We ran r²SCAN on Pr2CBr [P6_3/mmc] and found that its Fermi-level density of states is 0.40 per eV per atom. When HgZnO2 [R-3m] is calculated with r²SCAN, the zinc electric field gradient (Vzz) is 2.65 ×10²¹ V/m², the EFG asymmetry parameter η at the Zn site is 0.00, the Zn quadrupolar coupling constant CQ (absolute value) is 7.82 MHz, the maximum zinc nuclear quadrupole resonance (NQR) frequency is 2.35 MHz, the oxygen electric field gradient (Vzz) is 12.5 ×10²¹ V/m² and the EFG asymmetry parameter η at the O site is 0.00. When SrMg30TiO32 [P4/mmm] is calculated with r2SCAN+U, the E_VBM − E_VBM(opposite spin) is 3.99 eV and the CBM offset between the two spin channels is 0.04 eV. When PbHfS3 [Pnma] is calculated with r2SCAN+rVV10, the average frequency weighted by the Pb partial VDOS is 61 cm^-1, the average frequency weighted by the Hf partial VDOS is 109 cm^-1 and the average frequency weighted by the S partial VDOS is 242 cm^-1. When Li4MnO4 [P-1] is calculated with HSE, the computed band-gap energy is 2.40 eV. When the (101) surface of UCu2Si2 [I4/mmm] (ending in half a plane of U over Cu) is calculated with r²SCAN, the isotropic part of the surface stress tensor (positive for tension) is 0.7 N/m. When Cs2Ni3PdF12 [R-3m] is calculated with r2SCAN+U shifted to the HSE06 gap, the computed absorption onset relative to the band gap is 0.05 eV, the photon energy hν at the 10 per micron onset of direct absorption is 3.12 eV, the optical absorption coefficient for vertical transitions at a wavelength of 589 nm is 1.6 per μm and the limiting efficiency of a 0.5-micrometre-thick solar cell based on the direct absorption spectrum is 24.1 %. We ran r²SCAN on RaGaSiH [P3m1] and found that its H 1s PDOS per atom integrated over occupied states is 1.2 and its H 1s-band center vs. VBM (occupied states) is -4.05 eV. When CdZn3PbO6 [R3m] is calculated with SevenNet-l3i5 (machine-learned potential), the volume is 13.7 Å³/atom. We ran r2SCAN+rVV10 on the Y4CuTe3(010) surface [Cmmm] and found that its surface energy σ is 0.74 J m-2. We ran r²SCAN on Nb3GaN [Cmcm] and found that its total magnetic moment per atom is 0.00 μB per atom. We ran r²SCAN on ZrCo5Ga7 [Imm2] and found that its E_f is -0.25 eV/atom. We ran r2SCAN+rVV10 on the (101) surface of C16 Zr2Ni [I4/mcm] (no spin) and found that its surface energy σ is 2.10 J m-2. When the point defect V_{O} in wolframite indium orthotantalate (site 4g at 0.24 0.12 0.6) is calculated with DD-RSH-CAM (remark: further charges may be stable), the E(2+/0) - E_VBM is 4.14 eV, the E_CBM - E(2+/0) is 2.37 eV, the E(0/−) - E_VBM is 5.58 eV, the E_CBM - E(0/−) is 0.92 eV, the E(−/2−) - E_VBM is 5.92 eV and the E_CBM - E(−/2−) is 0.58 eV. We ran r²SCAN on TiNiAuZn [F-43m] and found that its E_f is -0.32 eV/atom. We ran r²SCAN on LiCu6Al3 [P2_1/m] and found that its bulk modulus is 116 GPa.